Calculated properties

When Pu2HCl3 (#12) is calculated with r2SCAN, the volume of the unit cell is 585.6 Å³ and the number of formula units Z is 4.
When Zn2Ag2Se3 (#119) is calculated with r2SCAN+rVV10, the unit cell volume (14 atoms) is 307.2 Å³.
When scandium aluminate (ScAlO3) (#161) is calculated with r2SCAN, the cell volume (hexagonal axes) is 292.2 Å³ and the number of atoms in the cell is 30.
When MgPt3Se8 (R-3m) is calculated with r2SCAN+D3(BJ), the volume of the conventional unit cell (hexagonal axes) is 785.3 Å³, the number of formula units Z is 3 and the volume per atom is 21.81 Å³.